Computed values

orthorhombic La$_3$Zn$_3$Al$_2$ (Cmcm, #63) by r2SCAN => hyperbolic bandwidth 0.00 eV, mean imaginary part of the interband dielectric function from 800 to 2500 nm 42
orthorhombic LaCo$_2$Zn$_5$ (Immm, #71) by r2SCAN => hyperbolic bandwidth 0.00 eV, mean imaginary part of the interband dielectric function from 800 to 2500 nm 53
hexagonal YNi$_4$B (P6/mmm, #191) by r2SCAN => hyperbolic bandwidth 0.00 eV, mean imaginary part of the interband dielectric function from 800 to 2500 nm 46
orthorhombic VW$_2$Si$_6$ (C222, #21) by r2SCAN => hyperbolic bandwidth 0.16 eV, mean imaginary part of the interband dielectric function from 800 to 2500 nm 8.9